DFT results

* CsKReF6 (space group P-31c): r2SCAN nearest neighbours (Re–F) 1.96 Å, nearest neighbours (K–F) 2.65 Å, nearest neighbours (Cs–F) 3.01 Å
* rhombohedral Co3PtO (space group R-3m, No. 166): r2SCAN shear modulus 52 GPa, Young's modulus 142 GPa